First-principles data

When free holes in Cu2InAlSe4 (space group I-4) is calculated with r²SCAN with spin–orbit coupling (remark: The undoped crystal's own electrons and holes change the coefficient by 10 μV/K or more up to 10¹⁸ per cm³ at 600 K and up to 10¹⁹ at 900 K, and the second set's often at heavier doping and lower temperature too. Those values, of which some even have their sign reversed, hang on the gap, and on giving electrons and holes the same relaxation time. r2SCAN usually makes a gap too narrow. HSE06 gives these bands a gap of 1.42 eV), the Seebeck coefficient at 300 K (doping 1e+18 per cm³) is 592 μV/K, the Seebeck coefficient at 300 K (doping 1e+19 per cm³) is 396 μV/K, the Seebeck coefficient at 300 K (doping 1e+20 per cm³) is 216 μV/K and the Seebeck coefficient at 300 K (doping 1e+21 per cm³) is 88 μV/K.
We ran HSE06 on a (010) slab of Ca3Sn2O7 (space group Cmc21) (terminated by 4 O over 3 O, from the bulk band edges) and found that its surface ionization energy is 7.19 eV.
We ran r²SCAN+rVV10 on a (0001) slab of LiTaTe2 (space group P63/mmc) and found that its surface energy is 0.53 J/m².
We ran r2SCAN on YIn(AsO4)2 (space group I-4m2) (at 300 K) and found that its lattice thermal conductivity (a) is 5.1 W/(m K), its lattice thermal conductivity (b) is 5.1 W/(m K) and its lattice thermal conductivity (c) is 6.7 W/(m K).